Calculated properties

Calculations on TiTa$_4$Hf$_3$Si$_4$ (Amm2) (ε$_{biax}$ = -1% in the (001) plane) with HSE yield a calculated energy band gap of 0.00 eV.

Calculations on Si3GeC2 (Cmc21) (-0.5% uniaxial strain along [100]) with r²SCAN yield a hole eff. mass (directional harmonic avg.) of 0.545 m0, an E$_{strain}$ of 0.352 meV atom⁻¹ and a tension-positive uniaxial stress of -1.668 GPa.

Calculations on Be$_2$VC$_2$ (P$\bar{3}$m1) with r²SCAN yield a theoretical density of 4.04 g/cm^3, an atomization energy per atom of 5.83 eV atom⁻¹ and an electronic DOS g(E$_F$) of 0.236 per eV per atom.

Calculations on Zr2Au6In (C2/m) with r²SCAN yield a bare Drude plasma energy of 3.61 eV, a smallest eigenvalue of the unscreened plasma frequency tensor of 3.20 eV, a position of the lowest plasmon resonance of 11.71 eV, a solar absorptance of an opaque sample of 44 %, a luminous transmittance of a 10 nm thick film of 20 % and a spectral width of the hyperbolic regime of 0.00 eV.

With r²SCAN+U, we obtain for Sc2V3O8 (P-1) an RMS atomic displacement (Sc, a axis, 298 K) of 0.065 Å, a root mean square displacement (RMSD) of Sc along the crystallographic b axis at 298 K of 0.062 Å, an rms displacement of Sc along c at 298 K of 0.061 Å, an RMS atomic displacement (V, a axis, 298 K) of 0.061 Å, a root mean square displacement (RMSD) of V along the crystallographic b axis at 298 K of 0.061 Å and an rms displacement of V along c at 298 K of 0.061 Å.

With GGA-PBEsol, we obtain for V$_2$Ta$_3$CN$_4$ (P$\bar{6}$m2) a lowest ω$_{opt}$(Γ) (< 0 if imaginary) of 91.57 1/cm, a basal-plane ρ$_e$-ph at 300 K of 22.43 uOhm cm, a c-axis electron-phonon resistivity at 300 K of 212.6 uOhm cm, an EPC constant λ of 0.248 and a mean free path of electrons at 300 K of 6.216 nm.

Calculations on CuBaSiTe$_3$ (Pc) with r²SCAN+rVV10 yield a formation energy of -0.79 eV atom⁻¹.

With r²SCAN, we obtain for V3W13 (Amm2) a V–W nearest-neighbor distance of 2.69 Å.

With r²SCAN, we obtain for ordered Hf$_{0.5}$Zr$_{0.5}$Fe (Fm$\bar{3}$m) a DOS at E$_F$ with SOC of 0.37 per eV per atom and a cohesive energy with SOC of 5.29 eV atom⁻¹.

Calculations on a Zn$_3$MnHf$_4$(0 0 1) slab (P4/mmm) with r²SCAN yield a N$_2$ adsorption energy ΔE$_{ads}$ in the molecular state from r2SCAN of -3.19 eV.

Calculations on Al$_6$PtBa (P4/mmm) with rSCAN yield a N(E) within ~0.4 eV of E$_F$ of 0.289 states/eV per atom.

Calculations on Au$_2$Mg (Cmcm) with r²SCAN yield a DOS at E$_F$ with SOC of 0.29 per eV per atom.